Ca6GaN5 [P63/mcm], neutral gallium vacancy (V_Ga), Ga-rich | r2SCAN | unrelaxed formation energy 5.95 eV | change of net moment 1 μB
GeS2 [P42/nmc], neutral sulfur vacancy (V_S), S-rich | r2SCAN+rVV10 | unrelaxed formation energy 2.13 eV | change of net moment 0.0 μB
ZrNiGa [P-62m], neutral nickel vacancy (V_Ni), site 1a at 0 0 0, Ni-rich | r2SCAN | unrelaxed formation energy 1.84 eV | change of net moment 0.0 μB
IrTaO4 [I41md], neutral iridium vacancy (V_Ir), Ir-rich | r2SCAN | unrelaxed formation energy 2.79 eV
LaNiSi [I41md], neutral nickel vacancy (V_Ni), Ni-rich | r2SCAN | unrelaxed formation energy 1.46 eV | change of net moment 0.0 μB
ZrCuSn2 [P4/nmm], neutral Zr vacancy, Zr-rich | r2SCAN | unrelaxed formation energy 2.73 eV | change of net moment 0.0 μB
C15 TaCo2, neutral tantalum vacancy (V_Ta), Ta-rich | r2SCAN | unrelaxed formation energy 3.00 eV | change of net moment -2.6 μB
TaPt2 [Cmcm], neutral tantalum vacancy (V_Ta), Ta-rich | r2SCAN | unrelaxed formation energy 4.64 eV
Zn4InGaO7 [P63/mmc], neutral O vacancy, site 4e at 0 0 0.11, O-rich | r2SCAN | unrelaxed formation energy 4.53 eV | change of net moment 0.0 μB
Cu2UO2(PO4)2 [C2/m], neutral copper vacancy (V_Cu), Cu-rich | r2SCAN | unrelaxed formation energy 4.81 eV | change of net moment 1 μB
orthorhombic MgGeN2 [Pna21], neutral Mg vacancy, Mg-rich | r2SCAN | unrelaxed formation energy 7.46 eV | change of net moment 2 μB
ordered Ba0.5Sr0.5Zn2 [Immm], neutral strontium vacancy (V_Sr), Sr-rich | r2SCAN | unrelaxed formation energy 2.71 eV